Calculated properties

* TlNbSe2 (P-6m2): DFT-r2SCAN bulk modulus 60 GPa
* Zr5SnP2 (zirconium tin phosphide) (I4/mcm): DFT-r2SCAN nearest neighbours (Zr–P) 2.65 Å, nearest neighbours (Zr–Sn) 3.01 Å